Calculated properties

At the r2SCAN with HSE06 band edges level, a Sr vacancy in rhombohedral ordered Ba0.5Sr0.5O (space group R-3m, rhombohedral) (remark: further charges may be stable) shows a number of unpaired electrons per defect of charge 0 of 0.00, a number of unpaired electrons per defect of charge -1 of 1 and a number of unpaired electrons per defect of charge -2 of 0.00.
According to r2SCAN+SOC, perovskite SrBiO3 (remark: The undoped crystal's own electrons and holes change the coefficient by 10 μV/K or more up to 10¹⁸ per cm³ at 600 K and up to 10¹⁹ at 900 K, and the second set's often at heavier doping and lower temperature too. Those values, of which some even have their sign reversed, hang on the gap, and on giving electrons and holes the same relaxation time. r2SCAN usually makes a gap too narrow. HSE06 gives these bands a gap of 1.06 eV) has an intrinsic thermopower along the most conductive direction at 600 K of -235 μV/K, an intrinsic thermopower along the most conductive direction at 900 K of -182 μV/K, an undoped Seebeck coefficient along the second-best conducting direction at 600 K of -8 μV/K, an undoped Seebeck coefficient along the second-best conducting direction at 900 K of -27 μV/K, an undoped Seebeck coefficient along the third-best conducting direction at 600 K of -359 μV/K and an undoped Seebeck coefficient along the third-best conducting direction at 900 K of -227 μV/K.
At the r2SCAN+SOC level, tetragonal CoPt2Zn (space group I4/mmm, tetragonal) shows an orbital moment μ_L of Co for spins parallel to the c axis of 0.082 μ_B, an orbital moment μ_L of Zn for spins parallel to the c axis of 0.004 μ_B and a μ_orb of Zn (spins ∥ a) of 0.001 μ_B.
According to r2SCAN, tetragonal Zr3Pt4Sb4 (space group I-42m, tetragonal) (T = 300 K) has a wavenumber below which modes carry 50% of the heat in a polycrystal with 100 nm grains of 56 1/cm and a wavenumber below which modes carry 90% of the heat in a polycrystal with 100 nm grains of 137 1/cm.
At the r2SCAN+rVV10 level, triclinic C10H14Cl2CoN2O2 (space group P-1, triclinic) shows a shear elastic modulus of 9.6 GPa, a Young modulus of 24.9 GPa, a Poisson ratio of 0.30, a mass per unit volume of 1.81 g cm⁻³, a bulk modulus of 20.0 GPa and a universal anisotropic index of 1.3.
According to TM, rhombohedral Mn2Fe3Ge3 (space group R-3m, rhombohedral) (remark: doubtful: it includes the strain energy of another functional's geometry) has a ΔH_mix relative to Mn5Ge3 (Im-3m) and Fe5Ge3 (Im-3m) of -43.18 meV/atom.
According to r2SCAN with HSE06 band edges, a substitutional N impurity at the O site in wolframite-type ScTaO4 (space group P2/c, monoclinic) (at (x, y, z) = (0.28, 0.39, 0.06), Wyckoff 4g) has a zero-phonon transition energy for electron capture by the q = 0 defect of 3.65 eV, a relaxation energy for electron capture in charge state 0 of 1.26 eV, an average phonon energy for electron capture in charge state 0 of 57 meV, a S (Huang–Rhys, lower bound) for e⁻ capture at q = 0 of 22.0 and a peak photon energy emitted if electron capture by the 0 charge state is radiative of 2.39 eV.
At the r2SCAN level, tetragonal Hf4W14Bi (space group P4/mmm, tetragonal) (spin polarization neglected) shows a mean atomic volume of 19 Å^3/atom.
According to r2SCAN, SrScAu2Ga2 (space group P-3m1) has a bulk modulus K of 75 GPa.
At the r2SCAN+rVV10 level, triclinic Cs2HgZn2Cl6 (space group P-1, triclinic) shows a Cs-site V_zz of 2.92 ×10²¹ V/m², an electric field gradient asymmetry η at the cesium nucleus of 0.73, a size of the Cs NMR quadrupolar coupling C_Q of 0.242 MHz, a Cs NQR frequency ν_NQR (highest line) of 0.049 MHz, a Zn-site V_zz of -5.63 ×10²¹ V/m² and an electric field gradient asymmetry η at the zinc nucleus of 0.79.
According to r2SCAN, hexagonal MgPtSn (space group P-62m, hexagonal) has a net magnetization of 0.0 Bohr magnetons per atom.
According to PET-OMat-S (machine-learned potential), SrAu2Sn2 (space group P4/nmm) has an enthalpy of formation of -0.6 eV per atom.